We ran DD-RSH-CAM on an oxygen vacancy defect in Ba2BiO6Sb [R-3, no. 148] and found that its (0/+2) level relative to the valence band maximum is 1.98 eV, its (0/+2) level's depth below the conduction band minimum is 1.56 eV and its (-2/0) level relative to the valence band maximum is 2.99 eV.
We ran r²SCAN with HSE06 band edges on chlorine replacing oxygen in BaGa4O7 [Pmn2_1, no. 31] (4b site (0.13, 0.72, 0.86)) (remark: further charges may be stable) and found that its (-1/+1) level relative to the valence band maximum is 4.53 eV.
When O vacancy in alpha-GaPO4 [P3121] (site 6c at 0.09 0.68 0.27) is calculated with HSE (remark: further charges may be stable), the (0/+2) level relative to the valence band maximum is 2.59 eV and the (0/+2) level's depth below the conduction band minimum is 4.09 eV.
When lithium replacing zinc in Cd3Se4Zn [P-43m, no. 215] is calculated with DD-RSH-CAM, the (-1/+1) level relative to the valence band maximum is 0.31 eV and the (-1/+1) level's depth below the conduction band minimum is 1.90 eV.